{"formula": "Pt5 Rh1 Zn4", "sg": "P4/mmm", "xc": "r2SCAN", "volume magnetization μ_0M [T]": 0.14, "degree of spin polarisation at the Fermi energy [%]": -15}
{"formula": "Cl6 K1 Na1 Pa1", "sg": "P-31c", "xc": "r2SCAN+rVV10", "volume magnetization μ_0M [T]": 0.042}
{"formula": "Ce3 Pa1 Rb4 S8", "sg": "R-3m", "xc": "r2SCAN+rVV10", "volume magnetization μ_0M [T]": 0.12, "degree of spin polarisation at the Fermi energy [%]": 93}
{"formula": "Ba8 Rh3 S1", "sg": "R-3m", "xc": "r2SCAN+rVV10", "volume magnetization μ_0M [T]": 0.046, "degree of spin polarisation at the Fermi energy [%]": -8}
{"formula": "Ag2 O9 P3", "sg": "P63/mcm", "xc": "r2SCAN", "volume magnetization μ_0M [T]": 0.063, "degree of spin polarisation at the Fermi energy [%]": -96}
{"formula": "Cl4 I2 Mn1 Rb2", "sg": "I4/mmm", "xc": "r2SCAN+U+rVV10", "volume magnetization μ_0M [T]": 0.13}
{"formula": "Cr1 Np1 S6 Sr2", "sg": "P21/c", "xc": "r2SCAN", "volume magnetization μ_0M [T]": 0.25}
{"formula": "Co5 H4 O12 V2", "sg": "C2/m", "xc": "r2SCAN+U", "volume magnetization μ_0M [T]": 0.16}